Calculated properties

- PdTeSe (space group P2<sub>1</sub>/m): HSE06 hybrid DFT calculated band gap 0.00 eV
- Na(NH<sub>3</sub>)I (space group P2<sub>1</sub>/m): r2SCAN+rVV10 mean Bader basin volume (Na) 10.3 Å³, mean Bader basin volume (N) 19.7 Å³, mean Bader basin volume (H) 4.6 Å³, mean Bader basin volume (I) 57.3 Å³
- AlPSe (space group C2/m): r2SCAN+rVV10 vibrational free energy (50 K) 44 meV/atom, vibrational free energy (100 K) 40 meV/atom, vibrational free energy (200 K) 24 meV/atom, vibrational free energy (298 K) -1 meV/atom, vibrational free energy (600 K) -118 meV/atom, vibrational free energy (1000 K) -331 meV/atom
- Be4Po3Se (space group Pmn21), interstitial H: the study of a defect (r2SCAN, against HSE06's band edges) defect's formation energy in mid-gap, under the growth that favours it 1.00 eV